Computed values

Compound  Space group  Method  Remark  Result
Ba2B10O17  P-1  rVV10  -  unit cell volume 627.6 Å³; number of formula units Z 2
InGaAl2N4  P1  SevenNet-l3i5+D3(BJ) (machine-learned potential)  -  unit cell volume 189.9 Å³; number of formula units Z 2
Zn2CdHgSe4  I-42m  DFT-PBEsol  -  unit cell volume 404.2 Å³; number of atoms in the cell 16
LiGa  Fd$\bar{3}$m  DFT (r2SCAN)  -  unit cell volume 239.2 Å³; number of atoms in the cell 16
V2WRu9  R3m  DFT (r2SCAN)  -  unit cell volume (hexagonal axes, Z = 3) 492.1 Å³
K2TlFeO4  No. 82  hybrid DFT (HSE06)  not the ground state  unit cell volume 283.1 Å³; number of formula units Z 2
TaTi3C2Si2  Pmm2  DFT-PBEsol  -  unit cell volume (Z = 1) 107.9 Å³
HS  P4$_{1}$2$_{1}$2  rev-vdW-DF2  -  unit cell volume 247.2 Å³; number of formula units Z 8